Computed values

[r2SCAN] trigonal GaKAsH (space group P3m1): conventional cell volume (Z = 1) = 84.96 Å³
[r2SCAN] orthorhombic PtMg2Ba (space group Cmcm): conventional cell volume = 429.4 Å³, number of atoms in the cell = 16
[PBE] monoclinic Al8C3Sn3 (space group C2/m): conventional cell volume = 504.5 Å³, number of formula units Z = 2, volume per atom = 18.02 Å³
[PBEsol] CuBC4N4 (space group P-43m): conventional cell volume (10 atoms) = 155.2 Å³, volume per atom = 15.52 Å³
[PBEsol] orthorhombic Cu2NiAg (space group Pmm2): conventional cell volume = 49.69 Å³, number of atoms in the cell = 4, volume per atom = 12.42 Å³
[PET-OMat-S (machine-learned potential)] orthorhombic Ti2WHfO8 (space group C222): conventional cell volume (24 atoms) = 310.3 Å³
[MACE-MPA-0 (machine-learned potential)] hexagonal PtGe (space group P6_3/mmc): conventional cell volume (Z = 2) = 70.09 Å³
[r2SCAN] tetragonal GaAlTa8Ge2 (space group P422): conventional cell volume = 201.4 Å³, number of atoms in the cell = 12
[PBE+U] NdGdBiSb3 (space group C2/m): conventional cell volume (24 atoms) = 711.8 Å³
[r2SCAN] MgHfRhIn (space group P4mm): conventional cell volume (Z = 1) = 75.44 Å³
[HSE06] monoclinic Fe7Ca2O11 (space group C2/m): conventional cell volume = 422.8 Å³, number of formula units Z = 2
[PBE+D3(BJ)] rhombohedral Sb2Se2Te (space group R-3m): conventional cell volume (hexagonal axes, 15 atoms) = 417.8 Å³